Calculated properties

At the r²SCAN level, orthorhombic Ca2SnZn5 (Cmcm) shows a mean Ca Bader volume of 14.5 Å³, a mean Zn Bader volume of 19.6 Å³ and a mean Sn Bader volume of 36.4 Å³.